Computed values

When ScYC (#12) is calculated with r²SCAN+rVV10, the principal component of the electric field gradient at the carbon site is 0.85 ×10²¹ V/m² and the (V_xx − V_yy)/V_zz at the C site is 0.00.